PBEsol gives Rb2KAs (Cmcm) a cell volume V of 635.0 Å³ and a number of atoms in the cell of 16.
PBE gives Ga2SbBr (R-3m) a unit cell volume (hexagonal axes, Z = 3) of 330.6 Å³.
r2SCAN predicts that BaCaSeTe (R3m) has a unit cell volume (hexagonal axes, 12 atoms) of 414.2 Å³ and a volume per atom of 34.51 Å³.
r2SCAN gives Th2MnFeCo2Si4 (P-4m2) a cell volume (Z = 1) of 164.3 Å³.
r2SCAN+rVV10 predicts that Hf2NbHS6 (R3m) has a unit cell volume (hexagonal axes, 30 atoms) of 578.1 Å³.
r2SCAN predicts that K11La9H2O18 (C2/m) has a unit cell volume of 3008 Å³, a number of formula units Z of 4 and a volume per atom of 18.80 Å³.
PET-OMAD-S (machine-learned potential) predicts that Sc2HfIn3 (P4/mmm) has a unit cell volume of 127.6 Å³ and a number of formula units Z of 1.
PBE predicts that RbBiF4 (P4/mmm) has a volume of the unit cell of 109.4 Å³ and a number of formula units Z of 1.
r2SCAN gives K2Sn3O7 (Pnma) a conventional cell volume (48 atoms) of 675.4 Å³.
r2SCAN+U predicts that Mn2VO4 (I41/amd) has a unit cell volume (Z = 4) of 316.4 Å³.
PBE predicts that LaPt2GeSi (P4/nmm) has a unit-cell volume of 191.4 Å³ and a number of atoms in the cell of 10.
optB88-vdW gives LuAuSn (F-43m) a volume of the unit cell (12 atoms) of 295.1 Å³ and a volume per atom of 24.59 Å³.
HSE06 gives RbCeS2 (R-3m) a unit cell volume (hexagonal axes) of 360.9 Å³ and a number of atoms in the cell of 12.
LDA predicts that Sc2O3 (R-3c) has a volume of the conventional unit cell (hexagonal axes) of 336.2 Å³, a number of atoms in the cell of 30 and a volume per atom of 11.21 Å³.
r2SCAN predicts that CuTiTe2 (P2_1/m) has a unit-cell volume of 188.0 Å³ and a number of atoms in the cell of 8.
r2SCAN predicts that Si5O2N2 (P2_1) has a unit-cell volume (18 atoms) of 270.9 Å³.
SevenNet-0+D3(BJ) (machine-learned potential) gives Li2WO4-IV (C2/c) a conventional cell volume of 295.7 Å³, a number of formula units Z of 4 and a volume per atom of 10.56 Å³.
vdW-DF2 predicts that BaPbO3 (Imma) has a unit-cell volume of 359.7 Å³, a number of atoms in the cell of 20 and a volume per atom of 17.98 Å³.
r2SCAN gives ZrCoRh2 (Cmcm) a unit cell volume (16 atoms) of 237.8 Å³.
r2SCAN predicts that Ca5As2O2 (Ima2) has a cell volume V (Z = 4) of 796.7 Å³ and a volume per atom of 22.13 Å³.
r2SCAN predicts that TiV5 (Cmmm) has a unit cell volume (12 atoms) of 166.5 Å³.
PET-MAD-S 1.6 (machine-learned potential) predicts that Ti4Bi2Sb5As (Amm2) has a unit-cell volume (24 atoms) of 527.8 Å³.
PET-OMat-S (machine-learned potential) predicts that La8Sb3As2S3 (C2/m) has a unit cell volume (32 atoms) of 967.8 Å³.
r2SCAN gives Tm6Fe2Cd (Immm) a volume of the conventional unit cell (Z = 4) of 875.9 Å³.
r2SCAN predicts that Sr3WO4F4 (P-43m) has a unit cell volume of 189.6 Å³, a number of atoms in the cell of 12 and a volume per atom of 15.80 Å³.
PBEsol+D3(BJ) predicts that LaZn5 (P6/mmm) has a cell volume (Z = 1) of 99.81 Å³.
r2SCAN gives NaLiSi2 (C2/c) a volume of the conventional unit cell of 681.6 Å³, a number of formula units Z of 8 and a volume per atom of 21.30 Å³.
r2SCAN+U gives Ga2UO6 (P-31m) a unit cell volume (9 atoms) of 100.4 Å³.
LDA predicts that MgSnSi2Sb4 (I-4) (remark: doubtful: it relaxed to a cell whose proportions differ from the given one's by over 8%) has a conventional cell volume of 472.5 Å³, a number of formula units Z of 2 and a volume per atom of 29.53 Å³.
rev-vdW-DF2 gives MgAuCuSn (F-43m) a cell volume of 289.3 Å³ and a number of atoms in the cell of 16.
PBEsol predicts that CsK2CeCl6 (R3) has a conventional cell volume (hexagonal axes) of 1085 Å³ and a number of atoms in the cell of 30.
PBEsol gives BeCd3Zn3Se7 (R3m) a cell volume V (hexagonal axes, 42 atoms) of 1003 Å³ and a volume per atom of 23.87 Å³.